## Ba2Au4In2Al (space group I4/mmm)
r²SCAN results
resistivity times mean free path along worst axis: 16.7 ×10⁻¹⁶ Ω m²

## stibnite-type bismuth sulfide
r2SCAN+rVV10 results
vibrational free energy (50 K): 28 meV/atom
vibrational free energy (100 K): 22 meV/atom
vibrational free energy (200 K): -1 meV/atom
vibrational free energy (298 K): -36 meV/atom
vibrational free energy (600 K): -184 meV/atom
vibrational free energy (1000 K): -439 meV/atom

## Sc3C2 (space group R-3c)
r²SCAN results
field gradient Vzz (Sc): 6.80 ×10²¹ V/m²
field gradient's asymmetry (Sc): 0.52
quadrupole coupling size (Sc): 36.2 MHz
highest NQR line (Sc): 7.53 MHz
field gradient Vzz (C): 0.32 ×10²¹ V/m²
field gradient's asymmetry (C): 0.00

## BaSc2Y (space group P4/mmm)
HSE06 results
energy of formation: 0.27 eV/atom

## amorphous Hf17.3Zr9.9Lu4.1Ti2.7O66
r2SCAN+rVV10 results
remark: a learned potential made the glass
Cahill-Pohl minimum thermal conductivity at 300 K: 0.96 W/(m K)
Cahill-Pohl minimum thermal conductivity at high temperature: 1.1 W/(m K)
longitudinal speed of sound: 5.07 km/s
transverse speed of sound: 2.64 km/s

## C15H9Br3N2O4S (space group P-1)
r2SCAN+rVV10 results
mean Bader charge (C): 0.18 e
mean Bader charge (H): 0.24 e
mean Bader charge (O): -1.30 e
mean Bader charge (N): -1.38 e
mean Bader charge (S): 3.21 e
mean Bader charge (Br): -0.04 e

## Tl2PdF3Br (space group Amm2)
GGA-PBEsol results
transverse speed of sound in a polycrystal: 1.077 km/s
elastic Debye temperature: 129.2 K

## Hf4LiCu (space group Cmmm)
SCAN+rVV10 results
remark: doubtful: it includes the strain energy of another functional's geometry
energy of formation: -0.01 eV/atom